Computed values

DFT (r2SCAN) predicts that CdAuS2 (C2/m) has a cell volume of 358.9 Å³ and a number of formula units Z of 4.
DFT (PBEsol) gives vanadium monotelluride (Cmcm, orthorhombic) a cell volume of 165.1 Å³ and a number of formula units Z of 4.
PET-OMAD-S (machine-learned potential) predicts that CdPt2 (Fd-3m, cubic) has a cell volume (24 atoms) of 411.6 Å³.
PET-OMAD-S+D3(BJ) (machine-learned potential) predicts that YSc2N3 (I4/mmm, tetragonal) has a cell volume of 143.8 Å³ and a number of atoms in the cell of 12.
DFT (r2SCAN) gives double perovskite LiLa2SbO6 a cell volume of 257.4 Å³, a number of atoms in the cell of 20 and a volume per atom of 12.87 Å³.
HSEsol gives Ba4LiZn3Ge4 (I-42m, tetragonal) a cell volume of 622.7 Å³ and a number of atoms in the cell of 24.
DFT (r2SCAN) gives VW3C4 (R3m, rhombohedral) a cell volume (hexagonal axes) of 242.4 Å³, a number of atoms in the cell of 24 and a volume per atom of 10.10 Å³.
DFT (PBEsol) gives K2Li4AsSb (Pmm2) a cell volume of 198.7 Å³ and a number of formula units Z of 1.
TPSS gives In2STe2 (Imm2, orthorhombic) a cell volume of 347.1 Å³, a number of formula units Z of 2 and a volume per atom of 34.71 Å³.
hybrid DFT (HSE06) gives Ga3BN3As (P3m1, trigonal) a cell volume (Z = 1) of 102.8 Å³.
GFN1-xTB (tight binding) predicts that Ga4InAs5 (R3m, rhombohedral) has a cell volume (hexagonal axes) of 727.4 Å³ and a number of formula units Z of 3.
r2SCAN+rVV10 gives NiInAsO6 (P312, trigonal) a cell volume of 91.35 Å³ and a number of formula units Z of 1.
MACE-MPA-0+D3(BJ) (machine-learned potential) predicts that RbAgO2 (C2/c) (remark: doubtful: it relaxed to a cell whose proportions differ from the given one's by over 8%) has a cell volume (16 atoms) of 345.9 Å³.
DFT (r2SCAN) predicts that Nb3Co5B2 (P4/mbm) has a cell volume of 231.6 Å³ and a number of atoms in the cell of 20.
DFT (PBEsol) gives dipotassium hexafluorotitanate (P-3m1, trigonal) a cell volume of 131.1 Å³ and a number of atoms in the cell of 9.
DFT (r2SCAN) predicts that YHfGe2N5 (C2/m) has a cell volume of 533.9 Å³ and a number of formula units Z of 4.
r2SCAN+rVV10 gives MoRu3 (P63/mmc, hexagonal) a cell volume (8 atoms) of 111.0 Å³ and a volume per atom of 13.87 Å³.
MACE-MPA-0+D3(BJ) (machine-learned potential) gives GaAlAsSb (P3m1, trigonal) a cell volume of 102.1 Å³ and a number of atoms in the cell of 4.
DFT (r2SCAN) predicts that TaP (Fm-3m) has a cell volume of 128.5 Å³, a number of formula units Z of 4 and a volume per atom of 16.06 Å³.
MACE-MPA-0 (machine-learned potential) predicts that RbMgRhH6 (F-43m, cubic) has a cell volume of 419.2 Å³ and a number of formula units Z of 4.
BEEF-vdW predicts that layered hexagonal MgMoN2 has a cell volume (8 atoms) of 78.82 Å³.
DFT (r2SCAN) predicts that Gd3WO6(BO3) (P63, hexagonal) has a cell volume of 343.0 Å³ and a number of atoms in the cell of 28.
r2SCAN+rVV10 predicts that Tl4Ga4SSe7 (Pm, monoclinic) has a cell volume (16 atoms) of 433.4 Å³.
DFT (r2SCAN) gives Nb6PdSn (Cmmm, orthorhombic) a cell volume (Z = 2) of 286.2 Å³.
SevenNet-l3i5 (machine-learned potential) predicts that KNaLiAlH6 (F-43m, cubic) has a cell volume (Z = 4) of 442.7 Å³.
DFT (r2SCAN) predicts that Rh2CuGe (Fm-3m, cubic) has a cell volume of 209.3 Å³ and a number of formula units Z of 4.
r2SCAN+U gives nickel(II) metavanadate (C2/c, monoclinic) a cell volume (Z = 4) of 472.0 Å³.
r2SCAN+rVV10 predicts that Ba3BiO (Pm-3m, cubic) has a cell volume of 158.5 Å³ and a number of atoms in the cell of 5.
r2SCAN+rVV10 predicts that ReMoO6 (P4/mmm) (remark: doubtful: the cells may differ in a second way, such as a distortion that only some of them made, so their differences needn't come from the stated change) has a cell volume of 106.5 Å³ and a number of atoms in the cell of 8.
CHGNet 0.3.0 (machine-learned potential) gives MgIn3 (Pm-3m, cubic) a cell volume of 103.2 Å³ and a number of atoms in the cell of 4.
DFT (PBE) predicts that scrutinyite-type tin(IV) oxide has a cell volume of 152.0 Å³ and a number of atoms in the cell of 12.
MACE-MPA-0 (machine-learned potential) predicts that InGaAs2 (P3m1, trigonal) has a cell volume (4 atoms) of 107.6 Å³.